Computed values

At the r²SCAN level, Y₂Rh₃Ge (R3̄m) shows a C11 of 244 GPa, a C12 of 79.3 GPa, a C13 of 106 GPa, a C33 of 271 GPa, a C44 of 31.6 GPa and a C14 of 5.5 GPa.

At the r²SCAN+U and HSE06 level, MgCrP₂O₇ (C2) shows a C46 of 23.4 GPa.

According to r²SCAN, HfZrCSe (P3̄m1) has a C11 of 295 GPa, a C12 of 84.6 GPa, a C13 of 98.2 GPa, a C33 of 318 GPa, a C44 of 131 GPa and a C14 of 2.0 GPa.

At the r²SCAN+rVV10 level, C26H32Cd2N6O12 (P-1) shows a C45 of -4.4 GPa, a C46 of -0.9 GPa and a C56 of -1.0 GPa.

At the r²SCAN level, CaMg₂Zn (Cmcm) shows a C11 of 45.4 GPa, a C12 of 32.7 GPa, a C13 of 35.3 GPa, a C22 of 61.0 GPa, a C23 of 15.4 GPa and a C33 of 66.7 GPa.

At the r²SCAN+rVV10 level, PdS₂ (C2/m) shows a C46 of -2.0 GPa.

According to r²SCAN, YCo₄Si (P6̄m2) has a C11 of 215 GPa, a C12 of 106 GPa, a C13 of 107 GPa, a C33 of 272 GPa and a C44 of 78.2 GPa.

According to r²SCAN, Ca2LaNi2 (C2/c) has a C46 of -2.6 GPa.

At the r²SCAN+U level, Fe₂Ti₃V(PO₄)₆ (P1) shows a C45 of -1.0 GPa, a C46 of -1.5 GPa and a C56 of 1.0 GPa.

At the r²SCAN level, Hf₃CoCu₂Al₃ (P6̄2m) shows a C11 of 236 GPa, a C12 of 94.0 GPa, a C13 of 116 GPa, a C33 of 208 GPa and a C44 of 117 GPa.

According to r²SCAN, La₂PdCuGe₄ (Amm2) has a C11 of 139 GPa, a C12 of 58.5 GPa, a C13 of 80.3 GPa, a C22 of 128 GPa, a C23 of 69.7 GPa and a C33 of 156 GPa.

According to r²SCAN, BaMnSi₂S₆ (C2/c) has a C11 of 87.9 GPa, a C12 of 32.1 GPa, a C13 of 29.6 GPa, a C22 of 76.2 GPa, a C23 of 33.3 GPa and a C33 of 95.9 GPa.